DFT results

r2SCAN shifted to the HSE06 gap with spin–orbit coupling gives MgCdI4 (R-3m) a no(589 nm) of 2.23 and a nc(589 nm) of 2.19. r2SCAN+rVV10 shifted to the HSE06 gap predicts that C16H16CaO5S (No. 36) has a refractive index n along [100] at λ = 589 nm of 1.72, a refractive index along the b axis at 589 nm of 1.77 and a nc(589 nm) of 1.71. r2SCAN shifted to the HSE06 gap predicts that Dy3Si3O10F (No. 14) has a refractive index along the b axis at 589 nm of 1.72, an index of refraction at 5° to the a-axis for a wavelength of 589 nm of 1.74 and a refractive index at 589 nm nearly normal to the ab plane of 1.75. r2SCAN shifted to the HSE06 gap predicts that post-perovskite MgGeO3 has a refractive index n along [100] at λ = 589 nm of 1.91, a refractive index along the b axis at 589 nm of 1.87 and a nc(589 nm) of 1.86. Measurements on MgGeO3 (phase not stated) find a refractive index of 1.755 (at 589 nm, middle principal value) and a refractive index of 1.741 (at 589 nm, least principal value). r2SCAN shifted to the HSE06 gap gives NaH2AsO4·H2O (P212121) a refractive index n along [100] at λ = 589 nm of 1.56, a refractive index along the b axis at 589 nm of 1.58 and a nc(589 nm) of 1.58. Experiment gives NaH2AsO4(H2O) (phase not stated) a refractive index of 1.5535 (single listed value). Experiment gives NaH2AsO4(H2O)1 (orthorhombic) a refractive index of 1.5535 (at 589 nm). r2SCAN shifted to the HSE06 gap predicts that ZnBa2S2F2 (No. 115) has a no(589 nm) of 2.15 and a nc(589 nm) of 2.06. r2SCAN+rVV10 shifted to the HSE06 gap predicts that TlBrF2 (No. 12) has a refractive index at 40° from [001] at a wavelength of 589 nm of 1.76, a refractive index along the b axis at 589 nm of 2.03 and an index of refraction at 46° to the a-axis for a wavelength of 589 nm of 2.26. r2SCAN+U shifted to the HSE06 gap gives Co2Fe3Ti(PO4)6 (R3) a no(589 nm) of 1.56 and a nc(589 nm) of 1.58. r2SCAN shifted to the HSE06 gap predicts that K3B6O10Br (No. 160) has a no(589 nm) of 1.62 and a nc(589 nm) of 1.58. r2SCAN shifted to the HSE06 gap predicts that Li4BeN2 (R-3m) has a no(589 nm) of 2.01 and a nc(589 nm) of 2.31. r2SCAN+U shifted to the HSE06 gap predicts that FeGdKO3 (No. 63) has a refractive index n along [100] at λ = 589 nm of 1.95, a refractive index along the b axis at 589 nm of 1.85 and a nc(589 nm) of 1.97. r2SCAN shifted to the HSE06 gap predicts that Ac4O2Se3F2 (No. 164) has a no(589 nm) of 2.26 and a nc(589 nm) of 2.33. r2SCAN+rVV10 shifted to the HSE06 gap gives Rb2NaCdCl5 (Cmc21) a refractive index n along [100] at λ = 589 nm of 1.68, a refractive index along the b axis at 589 nm of 1.69 and a nc(589 nm) of 1.66. r2SCAN+rVV10 shifted to the HSE06 gap predicts that C16H12O2S2 (No. 14) has a refractive index at 26° from [001] at a wavelength of 589 nm of 1.57, an index of refraction at 19° to the a-axis for a wavelength of 589 nm of 2.25 and a refractive index along the b axis at 589 nm of 2.29. r2SCAN+rVV10 shifted to the HSE06 gap predicts that HfTeS4 (No. 10) has a refractive index at 589 nm normal to the ab plane of 3.18, a refractive index along the b axis at 589 nm of 4.63 and a refractive index n along [100] at λ = 589 nm of 5.29. r2SCAN shifted to the HSE06 gap gives Bi3KO4Cl2 (No. 63) a refractive index n along [100] at λ = 589 nm of 2.24, a refractive index along the b axis at 589 nm of 2.10 and a nc(589 nm) of 2.23. r2SCAN shifted to the HSE06 gap gives OsNpNaO6 (No. 163) a no(589 nm) of 2.98 and a nc(589 nm) of 2.28. r2SCAN+rVV10 shifted to the HSE06 gap predicts that Li2Ge3Br8 (No. 12) has a refractive index at 47° from [001] at a wavelength of 589 nm of 2.41, a refractive index along the b axis at 589 nm of 2.42 and an index of refraction at 27° to the a-axis for a wavelength of 589 nm of 2.42. r2SCAN+rVV10 shifted to the HSE06 gap gives C5H15B10IO2 (P-1) an index of refraction at 32° to the a-axis for a wavelength of 589 nm of 1.76, an index of refraction at 59° to the a-axis for a wavelength of 589 nm of 1.77 and a refractive index at 26° from [001] at a wavelength of 589 nm of 1.83. r2SCAN+rVV10 shifted to the HSE06 gap gives AuCrTe2 (R-3m) a no(589 nm) of 3.49 and a nc(589 nm) of 4.42. r2SCAN shifted to the HSE06 gap predicts that SrRbPO4 (No. 11) has a refractive index along the b axis at 589 nm of 1.58, a refractive index at 28° from [001] at a wavelength of 589 nm of 1.58 and an index of refraction at 12° to the a-axis for a wavelength of 589 nm of 1.60. r2SCAN shifted to the HSE06 gap predicts that Rb3HgNp2O9 (P-3m1) has a no(589 nm) of 2.27 and a nc(589 nm) of 2.28. r2SCAN+rVV10 shifted to the HSE06 gap gives C11H12O5S (No. 2) an index of refraction at 57° to the a-axis for a wavelength of 589 nm of 1.58, an index of refraction at 35° to the a-axis for a wavelength of 589 nm of 1.78 and a refractive index at 31° from [001] at a wavelength of 589 nm of 1.88. r2SCAN shifted to the HSE06 gap predicts that CoCdIO6 (No. 149) has a no(589 nm) of 2.21 and a nc(589 nm) of 2.01. r2SCAN shifted to the HSE06 gap gives GaCuF5 (No. 71) a refractive index n along [100] at λ = 589 nm of 1.47, a refractive index along the b axis at 589 nm of 1.45 and a nc(589 nm) of 1.49. r2SCAN shifted to the HSE06 gap predicts that CeOSe (No. 129) has a no(589 nm) of 2.54 and a nc(589 nm) of 2.74. r2SCAN+rVV10 shifted to the HSE06 gap predicts that RbPbIBr2 (P4/mbm) has a no(589 nm) of 2.17 and a nc(589 nm) of 2.76. r2SCAN shifted to the HSE06 gap predicts that beta-YF3-type GdF3 has a refractive index n along [100] at λ = 589 nm of 1.59, a refractive index along the b axis at 589 nm of 1.58 and a nc(589 nm) of 1.56. Measurements on GdF3 (Pnma) find a refractive index of 1.581 (at 589 nm, middle principal value) and a refractive index of 1.567 (at 589 nm, least principal value). r2SCAN+rVV10 shifted to the HSE06 gap predicts that C13H12Cl2FeN3O3 (No. 2) has an index of refraction at 45° to the a-axis for a wavelength of 589 nm of 1.61, a n (λ = 589 nm, E at 30° to b) of 1.89 and a refractive index at 24° from [001] at a wavelength of 589 nm of 1.94. r2SCAN shifted to the HSE06 gap gives CrLa2O6 (No. 15) a refractive index at 4° from [001] at a wavelength of 589 nm of 2.25, a refractive index along the b axis at 589 nm of 2.28 and a RI at 589 nm (almost normal to the bc plane) of 2.29. r2SCAN+rVV10 shifted to the HSE06 gap gives SnS (No. 156) a no(589 nm) of 3.37 and a nc(589 nm) of 3.43. Experimentally, SnS (orthorhombic) has a refractive index of 3.6 (single crystal, infrared, extrapolated to zero wavelength, excluding lattice and free-carrier parts, infrared reflection). r2SCAN+rVV10 shifted to the HSE06 gap predicts that UCu2K2Se4 (No. 12) has a refractive index at 589 nm nearly normal to the ab plane of 2.49, an index of refraction at 3° to the a-axis for a wavelength of 589 nm of 3.07 and a refractive index along the b axis at 589 nm of 3.30.